* GeBiSe₃ (R3̄, #148), on the lattice of SiBiSe3: rVV10 lowest Γ-point phonon frequency excluding acoustic modes (imaginary reported as negative) 26.62 cm⁻¹